[r2SCAN+rVV10] AsTe (P-3m1): LSPR quality factor −ε′/ε″ (λ = 633 nm) = 0.36, αs (opaque sample) = 26 %, visible transmittance T_vis at a film thickness of 10 nm = 6 %, spectral extent of optical hyperbolicity = 0.00 eV, interband ε2 averaged over 800–2500 nm = 66